Simulation summary

[r2SCAN with spin–orbit coupling] Ag₂SrBaP₂ in P-3m1, electrons in the conduction band (remark: The undoped crystal's own electrons and holes change the coefficient by 10 μV/K or more up to 10¹⁹ per cm³ at 600 K and up to 10²⁰ at 900 K, and the second set's often at heavier doping and lower temperature too. Those values, of which some even have their sign reversed, hang on the gap, and on giving electrons and holes the same relaxation time. r2SCAN usually makes a gap too narrow. HSE06 gives these bands a gap of 0.72 eV): thermoelectric power at 900 K and a carrier density of 1e+18 cm⁻³ = 122 μV K⁻¹, thermoelectric power at 900 K and a carrier density of 1e+19 cm⁻³ = 18 μV K⁻¹, thermoelectric power at 900 K and a carrier density of 1e+20 cm⁻³ = -297 μV K⁻¹, thermoelectric power at 900 K and a carrier density of 1e+21 cm⁻³ = -142 μV K⁻¹
[HSE06 with spin–orbit coupling] CuGeSiP₃ in Cm, electrons in the conduction band: thermoelectric power at 900 K and a carrier density of 1e+18 cm⁻³ = -68 μV K⁻¹, thermoelectric power at 900 K and a carrier density of 1e+19 cm⁻³ = -184 μV K⁻¹, thermoelectric power at 900 K and a carrier density of 1e+20 cm⁻³ = -248 μV K⁻¹, thermoelectric power at 900 K and a carrier density of 1e+21 cm⁻³ = -112 μV K⁻¹